Simulation summary

When ZrCuKF₇ in Cmcm is calculated with r2SCAN, the formation energy from the elements is -3.23 eV per atom.

We ran PBE+D3(BJ) on a sheet of Ga3Se2S in Cm (1 layer) and found that its energy of cleavage is 0.31 J/m2.

When KSbTe₂ in C2/c is calculated with r2SCAN, of the electrons alone, at long wavelengths, the double refraction is 1.084 and the index of refraction (n) is 2.811.

We ran r2SCAN, harmonic on BiNaTe₂ in R3̄m (element: Na) and found that its r2SCAN frequency of the lowest optical mode at Γ (negative values denote imaginary frequencies) is 61 cm-1, its highest Γ-point phonon frequency without LO-TO splitting (r2SCAN) is 143 cm-1, its lowest r2SCAN vibrational frequency among modes that double the unit cell (negative for an imaginary mode) is 26 cm-1, its largest-magnitude imaginary frequency in the r2SCAN phonon spectrum (shown as negative, 0 if none) is 0 cm-1, its ω_max (r2SCAN) is 172 cm-1 and its r²SCAN mean phonon frequency is 88 cm-1.

When a (110) film of Hf2PtCu (about 9 Å thick, with Zn for the outermost Cu) is calculated with PBE, the near-Fermi-level density of states (DOS, window half-width ≈ 0.2 eV) is 0.969 states/eV per atom.

We ran r2SCAN on β-OsP₄ (temperature: 300) and found that its max. principal κL (300 K, BTE, r2SCAN) is 27.59 W m⁻¹ K⁻¹, its isotope-pure κph at T = 300 K, averaged over directions (BTE, r2SCAN) is 26.62 W m⁻¹ K⁻¹, its fractional four-phonon contribution to the inverse lifetime of heat-carrying phonons at 300 K from Boltzmann transport theory at the r2SCAN level is 1 % and its MFP below which phonons contribute 50% of κ_lat at 300 K (r²SCAN, BTE) is 210.7 nm.

We ran PBEsol+DMFT at 600 K with U = 12 eV, paramagnetic on NiSr₂O₃Cl in P4/nmm (u: 12.0, double counting: following, kelvin: 600) and found that its band gap of the paramagnetic state from DMFT is 0.0 eV, its DMFT mass enhancement is 3.0, its Sommerfeld coefficient γ per formula unit from DMFT is 36.4 mJ/(mol K²), its largest persistent on-site moment along one axis in the paramagnetic DMFT solution is 1.0 μ_B and its maximum DMFT instantaneous local moment √⟨m_z²⟩ is 1.50 μ_B.

When an ultrathin sheet of TiS₂ in P3̄m1 (2-layer slab) is calculated with PBE+D3(BJ), the energy of cleavage is 0.56 J/m2.

When ThCeN₂Te in P3m1 is calculated with HSE06, the calculated E_gap is 1.12 eV.

When Sn₂In₂PtNi in P4̄m2 is calculated with r2SCAN, for the best-conducting or the mean polarisation (remark: above a zero of ε1 at 1.70 eV that is too damped to count), the lowest plasmon energy (best-conducting or mean polarization) is 13.61 eV.

We ran PBE on GaCo₄Fe₃ in Im3̄m and found that its crystal density is 8.42 g cm⁻³, its decomposition energy (negative if stable) is 23 meV per atom, its E_coh is 4.80 eV per atom and its DOS at EF is 0.44 per eV per atom.

When CrS in Cmcm is calculated with r2SCAN+rVV10, the crystal density is 4.09 g cm⁻³, the E_coh is 4.24 eV per atom and the DOS at EF is 0.096 per eV per atom. Measurements on CrS (monoclinic, C2/c) find a density of 4.09 g/cm³ (theoretical density). Measurements on CrS (phase not stated) find a cohesive energy of 824 kJ/mol (heats of formation).

When In₆Pt₃Rh₂ in P4/mmm is calculated with PBE, the V/N is 19.0 Å3/atom.

When ordered Mg₀.₅Zn₀.₅Se in P3m1 is calculated with LDA, the bulk modulus B0 is 60 GPa.

When TiGdGe in P4/nmm is calculated with r2SCAN, the crystal density is 7.17 g cm⁻³ and the DOS at EF is 0.37 per eV per atom.

When TiWO₁₀P₂ in Pc is calculated with DD-r2SCANH with spin-orbit coupling, the minimum direct energy gap less the fundamental gap with the dielectric-dependent hybrid DD-r²SCANH is 0.08 eV.